Simulation summary

| Formula | Symmetry | Method | Result |
|---|---|---|---|
| Gd5As2O10F | P1 | r2SCAN meta-GGA | unit cell volume (18 atoms) 269.8 Å³; volume per atom 14.99 Å³ |
| TiSiC2 | P3m1 | DFT-LDA | unit-cell volume (4 atoms) 44.77 Å³ |
| Al5GaNP3As2 | Pm | SOGGA11 | cell volume 229.5 Å³; number of formula units Z 1; volume per atom 19.12 Å³ |
| TaW5Nb2C6 | Pm | DFT (PBEsol) | volume of the conventional unit cell (Z = 1) 160.2 Å³ |
| WNb | R-3m | r2SCAN meta-GGA | conventional cell volume (hexagonal axes) 104.1 Å³; number of atoms in the cell 6 |
| Na3Cl2Br | P-6m2 | PBE+D3(BJ) | volume of the unit cell (Z = 1) 139.6 Å³; volume per atom 23.27 Å³ |
| LiSiNO | Pca21 | PBE+D3(BJ) | conventional cell volume 156.0 Å³; number of formula units Z 4; volume per atom 9.751 Å³ |
| K2CdGeSe4 | I-42m | r2SCAN meta-GGA | unit cell volume (16 atoms) 444.5 Å³; volume per atom 27.78 Å³ |
| Cd2OF2 | P-3m1 | r²SCAN+rVV10 | volume of the unit cell 64.65 Å³; number of formula units Z 1 |
| tin niobate | R3 | DFT (PBEsol) | cell volume (hexagonal axes, Z = 9) 1098 Å³ |
| Ca2OBrI | C2/m | r²SCAN+D4 | cell volume 557.6 Å³; number of formula units Z 4; volume per atom 27.88 Å³ |
| silver antimony diselenide | Fd-3m | r²SCAN+rVV10 | volume of the conventional unit cell 1501 Å³; number of atoms in the cell 64 |
| zirconium monoarsenide | Fm-3m | r²SCAN+rVV10 | cell volume V (Z = 4) 161.3 Å³ |
| cubic Laves phase ZrZn2 | - | PET-OMat-S (machine-learned potential) | volume of the conventional unit cell (24 atoms) 406.9 Å³ |
| SrPtSn3 | I4mm | PET-OMat-S (machine-learned potential) | unit cell volume (Z = 2) 270.8 Å³ |
| Sr2ScTaO6 | P4/mmm | MACE-MPA-0 (machine-learned potential) | conventional cell volume 137.2 Å³; number of formula units Z 1 |
| Ru2CoPdSi8 | P4mm | DFT (PBE) | conventional cell volume 177.6 Å³; number of formula units Z 1; volume per atom 14.80 Å³ |
| BaSi | Cmcm | DFT (PBEsol) | volume of the conventional unit cell 240.3 Å³; number of atoms in the cell 8; volume per atom 30.03 Å³ |
| ScBe2C2 | P-3m1 | r2SCAN meta-GGA | cell volume V (5 atoms) 45.55 Å³ |
| BaMg7Cd24Te32 | Fmm2 | HSEsol | unit-cell volume (256 atoms) 8788 Å³ |
| Ru3Ge | P63/mmc | r2SCAN meta-GGA | unit cell volume 110.7 Å³; number of atoms in the cell 8 |
| Cr6Pt | C2/m | r2SCAN meta-GGA | cell volume 208.0 Å³; number of atoms in the cell 14 |
| příbramite (copper antimony diselenide) | - | PET-OMAD-S (machine-learned potential) | cell volume (Z = 4) 368.7 Å³; volume per atom 23.05 Å³ |
| cupric molybdate | Cmcm | r²SCAN+rVV10 | conventional cell volume 299.9 Å³; number of atoms in the cell 24 |
| chalcopyrite zinc tin diarsenide | - | DFT (PBEsol) | conventional cell volume (16 atoms) 401.6 Å³ |
| Sc2IrNi2Pt | C2/m | DFT (PBEsol) | cell volume (12 atoms) 178.5 Å³ |
| CaZn4Al10Te20 | I-4 | HSE06 hybrid DFT | unit cell volume 2246 Å³; number of atoms in the cell 70 |
| TlAgO2 | R-3m | r2SCAN meta-GGA | unit cell volume (hexagonal axes, 12 atoms) 195.2 Å³ |
| PbCaHf2O6 | I-42m | r2SCAN meta-GGA | cell volume 265.8 Å³; number of atoms in the cell 20 |
| 2H-tantalum(IV) telluride | - | HSE06+D3(BJ) | unit-cell volume (6 atoms) 148.3 Å³; volume per atom 24.72 Å³ |
| tin monocarbide | P63mc | DFT (PBEsol) | cell volume (Z = 4) 127.4 Å³; volume per atom 15.92 Å³ |
| HgI2Cl | P1 | r²SCAN+D3(BJ) | volume of the unit cell 294.3 Å³; number of formula units Z 2; volume per atom 36.79 Å³ |